DFT results

Task: estimate the MS2 result for tetragonal CsRbLi2Se2 in P4mm (using the CsRbLi2S2 cell parameters).
Answer: calculated band gap 2.92 eV

Q: What does DFT-PBEsol give for CdZn4Se3Te2 in R3m?
A: The lowest optical phonon at the zone centre (negative if imaginary) is 24.85 cm⁻¹.

Task: estimate the r²SCAN+rVV10 result for melt-quenched amorphous S0.52Ge0.28Se0.2 (remark: a learned potential made the glass; this method failed its lab check; its conductivities tend to be low).
Answer: Allen-Feldman thermal conductivity at 300 K 0.173 W/(m K) and thermal diffusivity at 300 K 0.134 mm²/s

Q: What does r²SCAN with HSE06 band edges give for a N-on-B antisite defect in orthorhombic Ba4B2ON4 in Cmce (remark: further charges may be stable)?
A: The transition level above valence band (0/-1) is 3.19 eV and the transition level below conduction band (0/-1) is 0.81 eV.